Calculated properties

compound & space group & method & result \\
\hline
RbCd$_{13}$ & Fm-3c, No. 226 & DFT-r2SCAN & energy above the convex hull 0.0 meV/atom; cohesive energy E$_{c}$ 1.14 eV/atom; total density of states (TDOS) at E$_{F}$ 0.17 per eV per atom; bare linear specific-heat coefficient γ$_{b}$ 5.7 mJ/(mol K²); theoretical density 7.69 g/cm^3 \\
BaMg$_{2}$In$_{2}$ & P4/nmm, No. 129 & DFT-r2SCAN & energy above the convex hull 44 meV/atom; cohesive energy E$_{c}$ 2.43 eV/atom; total density of states (TDOS) at E$_{F}$ 0.53 per eV per atom; bare linear specific-heat coefficient γ$_{b}$ 6.20 mJ/(mol K²); theoretical density 4.62 g/cm^3 \\
LiIrGe & P4/nmm, No. 129 & DFT-r2SCAN & energy above the convex hull 0.0 meV/atom; cohesive energy E$_{c}$ 4.70 eV/atom; total density of states (TDOS) at E$_{F}$ 0.21 per eV per atom; bare linear specific-heat coefficient γ$_{b}$ 1.50 mJ/(mol K²); theoretical density 8.98 g/cm^3; formation energy E$_{f}$ calculated with spin–orbit coupling (SOC) -0.492 eV/atom \\
TiRh2Cu & P4/mmm & DFT-r2SCAN & energy above the convex hull 10 meV/atom; cohesive energy E$_{c}$ 5.44 eV/atom; total density of states (TDOS) at E$_{F}$ 0.96 per eV per atom; bare linear specific-heat coefficient γ$_{b}$ 9.04 mJ/(mol K²); theoretical density 9.80 g/cm^3 \\
Ti$_{3}$Rh$_{5}$Pd & P6$_{3}$/mcm, No. 193 & DFT-r2SCAN & energy above the convex hull 59 meV/atom; cohesive energy E$_{c}$ 5.76 eV/atom; total density of states (TDOS) at E$_{F}$ 0.65 per eV per atom; bare linear specific-heat coefficient γ$_{b}$ 13.77 mJ/(mol K²); theoretical density 9.80 g/cm^3 \\
VMo$_{2}$Pd$_{8}$ & C2/m, No. 12 & DFT-r2SCAN & energy above the convex hull 34 meV/atom; cohesive energy E$_{c}$ 4.55 eV/atom; total density of states (TDOS) at E$_{F}$ 0.79 per eV per atom; bare linear specific-heat coefficient γ$_{b}$ 20.6 mJ/(mol K²); theoretical density 11.14 g/cm^3 \\
orthorhombic AuV$_3$N & Imma & DFT-r2SCAN & energy above the convex hull 34 meV/atom; cohesive energy E$_{c}$ 5.14 eV/atom; total density of states (TDOS) at E$_{F}$ 0.54 per eV per atom; bare linear specific-heat coefficient γ$_{b}$ 6.35 mJ/(mol K²); theoretical density 9.58 g/cm^3; formation energy E$_{f}$ calculated with spin–orbit coupling (SOC) -0.714 eV/atom \\
Fe$_{2}$Rh & P-3m1, No. 164 & DFT-r2SCAN & energy above the convex hull 2 meV/atom; cohesive energy E$_{c}$ 5.12 eV/atom; total density of states (TDOS) at E$_{F}$ 0.22 per eV per atom; bare linear specific-heat coefficient γ$_{b}$ 1.56 mJ/(mol K²); theoretical density 9.22 g/cm^3 \\
La$_{2}$AgAu$_{3}$Ge$_{4}$ & P-4m2, No. 115 & DFT-r2SCAN & energy above the convex hull 10 meV/atom; cohesive energy E$_{c}$ 4.26 eV/atom; total density of states (TDOS) at E$_{F}$ 0.29 per eV per atom; bare linear specific-heat coefficient γ$_{b}$ 6.8 mJ/(mol K²); theoretical density 9.98 g/cm^3; formation energy E$_{f}$ calculated with spin–orbit coupling (SOC) -0.627 eV/atom \\
Pd$_{3}$SbTe & Pmc2$_{1}$, No. 26 & DFT-r2SCAN & energy above the convex hull 88 meV/atom; cohesive energy E$_{c}$ 3.75 eV/atom; total density of states (TDOS) at E$_{F}$ 0.57 per eV per atom; bare linear specific-heat coefficient γ$_{b}$ 6.70 mJ/(mol K²); theoretical density 8.81 g/cm^3; formation energy E$_{f}$ calculated with spin–orbit coupling (SOC) -0.322 eV/atom \\
ScPtGa & P-62m, No. 189 & DFT-r2SCAN & energy above the convex hull 0.0 meV/atom; cohesive energy E$_{c}$ 5.33 eV/atom; total density of states (TDOS) at E$_{F}$ 0.69 per eV per atom; bare linear specific-heat coefficient γ$_{b}$ 4.86 mJ/(mol K²); theoretical density 9.94 g/cm^3; formation energy E$_{f}$ calculated with spin–orbit coupling (SOC) -1.142 eV/atom \\
HfTi$_{4}$Zn & P4/mmm, No. 123 & DFT-r2SCAN & energy above the convex hull 67 meV/atom; cohesive energy E$_{c}$ 4.46 eV/atom; total density of states (TDOS) at E$_{F}$ 1.19 per eV per atom; bare linear specific-heat coefficient γ$_{b}$ 16.80 mJ/(mol K²); theoretical density 6.86 g/cm^3; formation energy E$_{f}$ calculated with spin–orbit coupling (SOC) -0.035 eV/atom \\
Ta$_{5}$B$_{6}$ & Cmmm, No. 65 & DFT-r2SCAN & energy above the convex hull 0.0 meV/atom; cohesive energy E$_{c}$ 7.84 eV/atom; total density of states (TDOS) at E$_{F}$ 0.23 per eV per atom; bare linear specific-heat coefficient γ$_{b}$ 5.9 mJ/(mol K²); theoretical density 13.76 g/cm^3; formation energy E$_{f}$ calculated with spin–orbit coupling (SOC) -0.851 eV/atom \\
ScFeGa$_{5}$ & P4/mmm, No. 123 & DFT-r2SCAN & energy above the convex hull 0.0 meV/atom; cohesive energy E$_{c}$ 3.63 eV/atom; total density of states (TDOS) at E$_{F}$ 0.26 per eV per atom; bare linear specific-heat coefficient γ$_{b}$ 4.20 mJ/(mol K²); theoretical density 6.58 g/cm^3 \\
Ni3Te2 & P21/m & DFT-r2SCAN & energy above the convex hull 13 meV/atom; cohesive energy E$_{c}$ 3.85 eV/atom; total density of states (TDOS) at E$_{F}$ 0.74 per eV per atom; bare linear specific-heat coefficient γ$_{b}$ 8.70 mJ/(mol K²); theoretical density 8.27 g/cm^3; formation energy E$_{f}$ calculated with spin–orbit coupling (SOC) -0.139 eV/atom \\
Ba$_{2}$Pt$_{2}$GaSn$_{3}$ & Cm, No. 8 & DFT-r2SCAN & energy above the convex hull 17 meV/atom; cohesive energy E$_{c}$ 4.32 eV/atom; total density of states (TDOS) at E$_{F}$ 0.38 per eV per atom; bare linear specific-heat coefficient γ$_{b}$ 7.20 mJ/(mol K²); theoretical density 8.51 g/cm^3; formation energy E$_{f}$ calculated with spin–orbit coupling (SOC) -0.796 eV/atom \\
Co4Sb3As & Pmm2 & DFT-r2SCAN & energy above the convex hull 93 meV/atom; cohesive energy E$_{c}$ 3.71 eV/atom; total density of states (TDOS) at E$_{F}$ 0.49 per eV per atom; bare linear specific-heat coefficient γ$_{b}$ 9.12 mJ/(mol K²); theoretical density 8.78 g/cm^3; formation energy E$_{f}$ calculated with spin–orbit coupling (SOC) -0.031 eV/atom \\
Gd$_{4}$PtCd & F-43m, No. 216 & DFT-r2SCAN & energy above the convex hull 3 meV/atom; cohesive energy E$_{c}$ 4.41 eV/atom; total density of states (TDOS) at E$_{F}$ 0.79 per eV per atom; bare linear specific-heat coefficient γ$_{b}$ 11.16 mJ/(mol K²); theoretical density 9.42 g/cm^3; formation energy E$_{f}$ calculated with spin–orbit coupling (SOC) -0.598 eV/atom \\
Ti$_{3}$Ir$_{2}$In$_{3}$ & P-62m, No. 189 & DFT-r2SCAN & energy above the convex hull 0.0 meV/atom; cohesive energy E$_{c}$ 5.05 eV/atom; total density of states (TDOS) at E$_{F}$ 0.28 per eV per atom; bare linear specific-heat coefficient γ$_{b}$ 5.28 mJ/(mol K²); theoretical density 10.25 g/cm^3; formation energy E$_{f}$ calculated with spin–orbit coupling (SOC) -0.616 eV/atom \\
Y$_{5}$AsSe$_{4}$ & Immm, No. 71 & DFT-r2SCAN & energy above the convex hull 7 meV/atom; cohesive energy E$_{c}$ 5.36 eV/atom; total density of states (TDOS) at E$_{F}$ 0.45 per eV per atom; bare linear specific-heat coefficient γ$_{b}$ 10.7 mJ/(mol K²); theoretical density 5.77 g/cm^3 \\
Co$_{14}$NiGe & Amm2, No. 38 & DFT-r2SCAN & energy above the convex hull 51 meV/atom; cohesive energy E$_{c}$ 4.65 eV/atom; total density of states (TDOS) at E$_{F}$ 0.66 per eV per atom; bare linear specific-heat coefficient γ$_{b}$ 24.8 mJ/(mol K²); theoretical density 9.16 g/cm^3 \\
Na16Ba6N & Im-3m & DFT-r2SCAN & energy above the convex hull 12 meV/atom; cohesive energy E$_{c}$ 1.57 eV/atom; total density of states (TDOS) at E$_{F}$ 0.74 per eV per atom; bare linear specific-heat coefficient γ$_{b}$ 40.0 mJ/(mol K²); theoretical density 2.08 g/cm^3 \\
AgCu$_{3}$Se$_{3}$ & R-3, No. 148 & DFT-r2SCAN & energy above the convex hull 36 meV/atom; cohesive energy E$_{c}$ 3.31 eV/atom; total density of states (TDOS) at E$_{F}$ 0.65 per eV per atom; bare linear specific-heat coefficient γ$_{b}$ 10.71 mJ/(mol K²); theoretical density 6.66 g/cm^3 \\
SrLa$_{4}$As$_{5}$ & Immm, No. 71 & r2SCAN+rVV10 & energy above the convex hull 61 meV/atom; cohesive energy E$_{c}$ 5.08 eV/atom; total density of states (TDOS) at E$_{F}$ 0.62 per eV per atom; bare linear specific-heat coefficient γ$_{b}$ 14.5 mJ/(mol K²); theoretical density 5.68 g/cm^3 \\
Mg$_{3}$Ir & P6$_{3}$/mmc, No. 194 & DFT-r2SCAN & energy above the convex hull 16 meV/atom; cohesive energy E$_{c}$ 3.40 eV/atom; total density of states (TDOS) at E$_{F}$ 0.35 per eV per atom; bare linear specific-heat coefficient γ$_{b}$ 3.28 mJ/(mol K²); theoretical density 5.98 g/cm^3; formation energy E$_{f}$ calculated with spin–orbit coupling (SOC) -0.319 eV/atom \\
BaCaMg17 & R3m & DFT-r2SCAN & energy above the convex hull 11 meV/atom; cohesive energy E$_{c}$ 1.79 eV/atom; total density of states (TDOS) at E$_{F}$ 0.48 per eV per atom; bare linear specific-heat coefficient γ$_{b}$ 21.5 mJ/(mol K²); theoretical density 2.00 g/cm^3 \\
Y$_{2}$Ru$_{3}$Ga & P6$_{3}$/mmc, No. 194 & DFT-r2SCAN & energy above the convex hull 11 meV/atom; cohesive energy E$_{c}$ 5.44 eV/atom; total density of states (TDOS) at E$_{F}$ 0.57 per eV per atom; bare linear specific-heat coefficient γ$_{b}$ 8.04 mJ/(mol K²); theoretical density 8.47 g/cm^3 \\
AgVI$_{4}$ & C2/m, No. 12 & r2SCAN+U+rVV10 & energy above the convex hull 12 meV/atom; total density of states (TDOS) at E$_{F}$ 0.56 per eV per atom; bare linear specific-heat coefficient γ$_{b}$ 7.98 mJ/(mol K²); theoretical density 5.63 g/cm^3; formation energy E$_{f}$ calculated with spin–orbit coupling (SOC) -0.456 eV/atom \\
MgCr$_{5}$Se$_{8}$ & F-43m, No. 216 & DFT-r2SCAN & energy above the convex hull 30 meV/atom; cohesive energy E$_{c}$ 3.71 eV/atom; total density of states (TDOS) at E$_{F}$ 0.44 per eV per atom; bare linear specific-heat coefficient γ$_{b}$ 14.7 mJ/(mol K²); theoretical density 5.02 g/cm^3 \\
La4PtAg2In & R-3m & DFT-r2SCAN & energy above the convex hull 17 meV/atom; cohesive energy E$_{c}$ 4.31 eV/atom; total density of states (TDOS) at E$_{F}$ 0.72 per eV per atom; bare linear specific-heat coefficient γ$_{b}$ 13.60 mJ/(mol K²); theoretical density 8.16 g/cm^3; formation energy E$_{f}$ calculated with spin–orbit coupling (SOC) -0.610 eV/atom \\
Na$_{3}$PaTi$_{2}$Te$_{6}$ & C2/m, No. 12 & r2SCAN+rVV10 & energy above the convex hull 15 meV/atom; cohesive energy E$_{c}$ 3.96 eV/atom; total density of states (TDOS) at E$_{F}$ 0.11 per eV per atom; bare linear specific-heat coefficient γ$_{b}$ 3.1 mJ/(mol K²); theoretical density 5.72 g/cm^3; formation energy E$_{f}$ calculated with spin–orbit coupling (SOC) -1.030 eV/atom \\
Ca8Ag2Au & C2/m & DFT-r2SCAN & energy above the convex hull 55 meV/atom; cohesive energy E$_{c}$ 2.60 eV/atom; total density of states (TDOS) at E$_{F}$ 0.71 per eV per atom; bare linear specific-heat coefficient γ$_{b}$ 18.3 mJ/(mol K²); theoretical density 3.23 g/cm^3; formation energy E$_{f}$ calculated with spin–orbit coupling (SOC) -0.257 eV/atom \\